Calculated properties

## Sb4N6Se [No. 58]
HSE06 results
mean atomic volume: 21.6 Å³/atom

## ilmenite-type magnesium metastannate [No. 148]
PBE0 results
mean atomic volume: 11.2 Å³/atom

## Zr4InPN2 [No. 187]
r2SCAN results
mean atomic volume: 16.4 Å³/atom

## Cs2NaNbSe4 (cesium sodium niobium selenide) [No. 121]
vdW-DF3-opt1 results
mean atomic volume: 33.4 Å³/atom

## Tl3GaCr2Te6 (thallium gallium chromium telluride) [No. 12]
r2SCAN+rVV10 results
mean atomic volume: 28.3 Å³/atom

## Sc6Pt5Ga [P2/m]
r2SCAN results
mean atomic volume: 17.9 Å³/atom

## K3TaTe4 [I-43m]
vdW-DF-C09 results
mean atomic volume: 36.3 Å³/atom

## ordered Hg0.5Zn0.5Se0.5Te0.5 [No. 9]
r2SCAN results
mean atomic volume: 28.7 Å³/atom

## NaAg3Br3I [No. 123]
PBE0 results
mean atomic volume: 26.5 Å³/atom

## Sc2MnZn [P4/mmm]
r2SCAN results
mean atomic volume: 19.0 Å³/atom

## La-Mg-Sn compound LaMgSn2 [No. 123]
r2SCAN results
mean atomic volume: 27.0 Å³/atom

## W-Ru-Zn compound WRu2Zn [No. 225], at a pressure of 2.5 GPa
HSE06 results
mean atomic volume: 13.8 Å³/atom